Within r²SCAN, tetragonal Al3BaSi (I4mm) is found to have a unit cell volume of 225.0 Å³ and a number of formula units Z of 2.
trigonal MgS3TeZn3 (P3m1) was studied in r²SCAN, where its volume of the unit cell (8 atoms) equals 180.2 Å³ and its volume per atom equals 22.53 Å³.
tetragonal cobalt metaphosphate (P42/mnm) was studied in MACE-MPA-0 (machine-learned potential), where its unit cell volume equals 155.3 Å³, its number of atoms in the cell equals 18 and its volume per atom equals 8.629 Å³.
SrCe2N3 (P-3m1) was studied in r²SCAN, where its volume of the unit cell equals 102.2 Å³, its number of atoms in the cell equals 6 and its volume per atom equals 17.04 Å³.
tetragonal titanium orthosilicate (I41md) was studied in r²SCAN, where its conventional cell volume (Z = 4) equals 217.9 Å³.
Within GGA-PBEsol, B2 CoTi is found to have a unit cell volume of 25.42 Å³, a number of formula units Z of 1 and a volume per atom of 12.71 Å³.
Within LDA, triclinic GePSb3SiZn2 (P1) is found to have a volume of the unit cell of 198.3 Å³, a number of formula units Z of 1 and a volume per atom of 24.79 Å³.
Within r2SCAN+rVV10, Co3PtNi3 (P63/m) is found to have a volume of the conventional unit cell of 158.4 Å³, a number of atoms in the cell of 14 and a volume per atom of 11.31 Å³.
monoclinic Nb2O8TiW (Cm) was studied in PET-OMat-S (machine-learned potential), where its volume of the conventional unit cell equals 328.1 Å³ and its number of formula units Z equals 2.
rhombohedral Co3NiY2 (R-3m) was studied in r²SCAN, where its cell volume V (hexagonal axes) equals 279.0 Å³ and its number of atoms in the cell equals 18.
orthorhombic Bi2MoO6 (Fmm2) was studied in r2SCAN+U, where its cell volume V (Z = 4) equals 506.5 Å³ and its volume per atom equals 14.07 Å³.
Within BLYP, Lu2CoGa8 (P4/mmm) is found to have a unit cell volume (Z = 1) of 208.3 Å³.